DFT results

At the PBE+D3(BJ) level, SnPtTe4 in P-3m1 shows a unit cell volume of 162.5 Å³ and a number of formula units Z of 1.